First-principles data

At the r2SCAN level, the (14-50) surface of Sc6NbO12 in R-3 (ending in O over Sc6NbO10) shows a tensile surface stress averaged over directions of 1.9 N/m.

At the DD-r²SCANH level, monoclinic CsErW2O8 in C2/c (remark: 4f levels left out) shows an excess of the least direct gap over the band gap by DD-r2SCANH of 0.00 eV.

According to r2SCAN, tetragonal Sc2InSn2 in P4/mbm has a permittivity at 633 nm (ε1) of 3.2 and a permittivity at 633 nm (ε2) of 25.

According to r2SCAN, BaAu9Bi2 in R-3m has a states at Fermi level with spin-orbit coupling of 0.38 per eV per atom.

According to LDA, a neutral vacancy on the Al sublattice (site 2 of 3) in hexagonal CuAl5 in P-6m2 (24-atom simulation cell) has a density of states within about 0.4 eV of the Fermi level of 0.397 states/eV per atom.

According to r2SCAN, SrCuZnGe2 in I-4m2 has a bulk modulus of 73 GPa.

At the r2SCAN level, orthorhombic Tm3Cu4Sn4 in Immm shows a density of 9.35 g/cm³.

At the HSE06 level, CsCoF6 in C2/m shows a computed least direct gap of 3.10 eV.

At the r²SCAN+rVV10 level, trigonal CePuPBr2 in P3m1 shows a sizes of spin moments (with spin-orbit coupling, Ce) of 0.92 μB, a sizes of spin moments (with spin-orbit coupling, Pu) of 4.71 μB and a net spin moment (with spin-orbit coupling) of 4.34 μB per formula unit.

At the r2SCAN level, cubic CrMnCoGe in F-43m shows a site moments (Cr) of -2.65 μB, a site moments (Mn) of 3.47 μB, a site moments (Co) of 1.36 μB and a site moments (Ge) of 0.06 μB.

At the HSE06 level, Si-site Ge (site 2 of 2) in orthorhombic CaPd3Si2 in Imm2 (substituted fraction x = 1/12) shows a substitution energy of 0.26 eV.

At the r²SCAN+U level, orthorhombic MgNiF4 in Cmmm shows an elastic constant (C11) of 236 GPa, an elastic constant (C12) of 23.4 GPa, an elastic constant (C13) of 75.2 GPa, an elastic constant (C22) of 218 GPa, an elastic constant (C23) of 84.7 GPa and an elastic constant (C33) of 213 GPa.

At the r2SCAN level, tetragonal Mo5Ge3 in I4/mcm shows a highest phonon frequency of 326 cm-1, a mean phonon frequency of 185 cm-1, a Debye temperature of the mean phonon frequency of 355 K, a widest phonon gap of 0 cm-1, a zero point energy of 34.4 meV/atom and an isochoric specific heat at 298 K of 0.266 J/(g K).

According to r²SCAN+rVV10, monoclinic LiTl3Zr2Se6 in C2/m has an electrons per atom (filled shells, Tl 6s) of 1.8, a band centre from the valence band top (filled shells, Tl 6s) of -5.34 eV, an electrons per atom (filled shells, Tl 6p) of 1.0, an electrons per atom (filled shells, Zr 4d) of 2.6, an electrons per atom (filled shells, Se 4p) of 4.6 and a band centre from the valence band top (filled shells, Se 4p) of -3.05 eV.

At the r2SCAN level, tetragonal NbMn6Al6Si8 in I4mm (remark: the magnetic order is undecided) shows a magnetic moment of 0.05 μB/atom.

According to r²SCAN shifted to the HSE06 gap, LiCu3TiS4 in P-43m has an onset of direct absorption at 10 per μm of 3.12 eV, a direct absorption at 589 nm of 0.00 per μm and an efficiency of an ideal solar cell 0.5 μm thick by direct absorption of 3.4 %.

At the r²SCAN+rVV10 level, orthorhombic La4NTeSe2 in Cmcm shows a volume of 28.4 Å³/atom.

At the PBEsol level, tetragonal Hf2CrIn in P4/mmm (under uniaxial strain of +0.8% in the [100] direction) (remark: doubtful: differences from other cells or methods may come from unequal k-meshes, smearings or other settings) shows a lowest optical phonon at the zone centre (negative if imaginary) of 84.79 cm⁻¹.

At the r2SCAN level, rhombohedral Ba6SnNb4O18 in R-3m shows an electron mass (in the ab plane) of 1.9 m_e and an electron mass (along c) of 22 m_e.

According to r²SCAN+rVV10, monoclinic Sb3O6TeCl in Cm has a volume of 22.4 Å³/atom.

According to r2SCAN, rhombohedral Ni2As3 in R-3c has an interband ε2 (0.5 eV) of 43, an interband ε2 (0.75 eV) of 62, an interband ε2 (1 eV) of 61, an interband ε2 (1.25 eV) of 39, an interband ε2 (1.5 eV) of 36 and an interband ε2 (2 eV) of 27.

According to r²SCAN+U, monoclinic Be2CoCl6 in C2/c has a hole mass (at 4° from a) of 3.8 m_e, a hole mass (along b) of 3.9 m_e and a hole mass (at 4° from the normal to the ab plane) of 37 m_e.

At the r2SCAN level, monoclinic Nb8Si in C2/m shows a density of 8.06 g/cm³, an energy above competing phases of 43 meV/atom, a cohesive energy of 6.41 eV/atom and a states at Fermi level of 0.98 per eV per atom.

At the MACE-MPA-0 (machine-learned potential) level, rhombohedral In2Ga2Al3N7 in R3m shows a bulk modulus of 160 GPa.